First-principles data

HSE06 predicts that Ag2CdGeS4 (I-4, tetragonal) ((001) in-plane biaxial strain of +1.5%) has an out-of-plane strain normal to (001) of -2.138 %.

r2SCAN predicts that GeSi3Sr2Zn4 (P-4m2, tetragonal) ((001) in-plane biaxial strain of +2%) has an out-of-plane strain normal to (001) of -1.206 %.

r2SCAN predicts that Al6CoPtRu4 (P4/mmm, tetragonal) ((001) in-plane biaxial strain of -0.5%) has an out-of-plane strain normal to (001) of 0.408 %.

PBEsol predicts that GdNbO4 (I41/a) (+1.2% biaxial strain in the (001) plane) has an out-of-plane strain normal to (001) of -0.836 %.

PBEsol gives CoPd2Zn (P4mm, tetragonal) ((001) in-plane biaxial strain of -0.75%) an out-of-plane strain normal to (001) of 1.212 %.